DFT results

Ca2CmSbO6 (Pc), 121Sb Mössbauer spectrum; DFT-r2SCAN; isomer shift against InSb (Sb): 8.19 mm/s; quadrupole coupling (Sb): 1.25 mm/s; field gradient Vzz (Sb): -2.85 ×10²¹ V/m²; field gradient's asymmetry (Sb): 0.55
Sr6SbAs2P (P21/c), 121Sb Mössbauer spectrum; r2SCAN+rVV10; isomer shift against InSb (Sb): 1.28 mm/s; quadrupole coupling (Sb): -5.87 mm/s; field gradient Vzz (Sb): 13.4 ×10²¹ V/m²; field gradient's asymmetry (Sb): 0.67
Au2 Pd6 Sb1 (No. 12), antimony-121 Mössbauer spectra; DFT-r2SCAN; isomer shift against InSb (Sb): 0.23 mm/s; quadrupole coupling (Sb): 4.21 mm/s; field gradient Vzz (Sb): -9.60 ×10²¹ V/m²; field gradient's asymmetry (Sb): 0.79
Ga3 Sb3 Zr10 (No. 189), antimony-121 Mössbauer spectra; DFT-r2SCAN; isomer shift against InSb (Sb): 2.16 mm/s; quadrupole coupling (Sb): -4.39 mm/s; field gradient Vzz (Sb): 10.0 ×10²¹ V/m²; field gradient's asymmetry (Sb): 0.87
La1 S3 Sb1 (No. 62), antimony-121 Mössbauer spectra; DFT-r2SCAN; isomer shift against InSb (Sb): -6.21 mm/s; quadrupole coupling (Sb): 10.85 mm/s; field gradient Vzz (Sb): -24.7 ×10²¹ V/m²; field gradient's asymmetry (Sb): 0.11
Sb1 Ti5 (No. 189), antimony-121 Mössbauer spectra; DFT-r2SCAN; isomer shift against InSb (Sb): 2.77 mm/s; quadrupole coupling (Sb): 2.91 mm/s; field gradient Vzz (Sb): -6.64 ×10²¹ V/m²; field gradient's asymmetry (Sb): 0.00
Li1 O6 Sb1 Te1 (No. 163), antimony-121 Mössbauer spectra; DFT-r2SCAN; isomer shift against InSb (Sb): 7.88 mm/s; quadrupole coupling (Sb): -2.98 mm/s; field gradient Vzz (Sb): 6.80 ×10²¹ V/m²; field gradient's asymmetry (Sb): 0.00
La6SbP2Se3 (C2/m), 121Sb Mössbauer spectrum; r2SCAN+rVV10; isomer shift against InSb (Sb): 1.12 mm/s; quadrupole coupling (Sb): -0.73 mm/s; field gradient Vzz (Sb): 1.67 ×10²¹ V/m²; field gradient's asymmetry (Sb): 0.27
C2 Ga1 Sb1 Ti4 (No. 187), antimony-121 Mössbauer spectra; DFT-r2SCAN; isomer shift against InSb (Sb): -0.19 mm/s; quadrupole coupling (Sb): 11.69 mm/s; field gradient Vzz (Sb): -26.7 ×10²¹ V/m²; field gradient's asymmetry (Sb): 0.00
Ca2NiSbO6 (P21/m), 121Sb Mössbauer spectrum; DFT-r2SCAN; isomer shift against InSb (Sb): 8.10 mm/s; quadrupole coupling (Sb): -4.45 mm/s; field gradient Vzz (Sb): 10.1 ×10²¹ V/m²; field gradient's asymmetry (Sb): 0.85
Sb1 Se2 Y4 (No. 63), antimony-121 Mössbauer spectra; r2SCAN+rVV10; isomer shift against InSb (Sb): 1.57 mm/s; quadrupole coupling (Sb): -6.19 mm/s; field gradient Vzz (Sb): 14.1 ×10²¹ V/m²; field gradient's asymmetry (Sb): 0.90
As1 Ir1 Sb1 (No. 14), antimony-121 Mössbauer spectra; DFT-r2SCAN; isomer shift against InSb (Sb): 0.17 mm/s; quadrupole coupling (Sb): 9.72 mm/s; field gradient Vzz (Sb): -22.2 ×10²¹ V/m²; field gradient's asymmetry (Sb): 0.51